First-principles data

Crystal  Symmetry  System  Functional  Result
V2RhIr  Cmmm  -  r²SCAN  incompressibility 252 GPa
SrInI3  Cmcm  -  r²SCAN+rVV10  absolute value of the nuclear quadrupole coupling constant of indium 58.3 MHz; highest In NQR frequency 9.66 MHz
Cs1 Ir1 O6 Pu1  C2/m, #12  -  r²SCAN+U  Ir atomic magnetic moment μ(Ir) -0.71 Bohr magnetons
Ba12 In1 Pt5  C2/m, #12  -  r²SCAN+rVV10  DOS at the Fermi level (SOC included) 0.60 per eV per atom
Rh6 Sc1 Y5  Cmmm, #65  -  r²SCAN  average volume per atom 19.4 Å³ per atom
Al2 Ca1 Cu4  I4/mmm, #139  -  r²SCAN  modulus of elasticity in shear 50.5 GPa; elastic modulus (E) 130 GPa; Poisson's ratio 0.29; calculated density 5.55 g/cm³; bulk modulus 102 GPa; A^U 0.39
Hf2 Rh1 Zr1  P4/mmm, #123  -  vdW-DF3-opt2  computed Eg 0.00 eV
Au1 Ba1 Ga1 Mg2  I4mm, #107  -  r²SCAN  elastic tensor component C11 74.1 GPa; elastic tensor component C12 23.4 GPa; elastic tensor component C13 40.9 GPa; elastic tensor component C33 53.8 GPa; elastic tensor component C44 19.8 GPa; elastic tensor component C66 9.3 GPa
Fe2(HPO3)3 (iron(III) phosphite)  P63/m, #176  -  r²SCAN+U  mean atoms-in-molecules (AIM) charge on Fe 2.06 e; mean atoms-in-molecules (AIM) charge on H -0.58 e; mean atoms-in-molecules (AIM) charge on P 3.69 e; mean atoms-in-molecules (AIM) charge on O -1.50 e
Sr2YbNbO6  P21/c  at 300 K  r²SCAN  phonon frequency at which cumulative κ_lat reaches 50% of the total 59 cm⁻¹; phonon frequency at which cumulative κ_lat reaches 90% of the total 157 cm⁻¹
As2 V3  P4/m, #83  -  r²SCAN  saturation magnetic polarisation Js 0.15 T; Fermi-level spin polarization 25 %
Cs5IF4  C2/m  -  r²SCAN+rVV10  effective mass of holes in the b direction 0.47 m0
Ga (111)/Ru (10-10), fit 3  -  -  r²SCAN+rVV10  W_sep 4.19 J m⁻²; minimum distance across the interface d_min 2.46 angstrom; ΔΦ (Ga relative to Ru) -0.569 eV
Sc4PdGe3  Pmm2  -  r²SCAN  principal component of the electric field gradient at the palladium site 8.26 ×10²¹ V/m²; EFG asymmetry parameter η at the Pd site 0.66; absolute value of the nuclear quadrupole coupling constant of palladium 132 MHz; highest Pd NQR frequency 36.9 MHz
orthorhombic antiperovskite Ca3AsN  -  C substituting for N  r²SCAN with HSE06 band edges  no. of unpaired e⁻ (charge +1) 2; no. of unpaired e⁻ (charge 0) 1; no. of unpaired e⁻ (charge -1) 0.00
B6 Cr2 Mg1  Immm, #71  -  r²SCAN  absolute value of the nuclear quadrupole coupling constant of chromium 12.5 MHz; highest Cr NQR frequency 6.35 MHz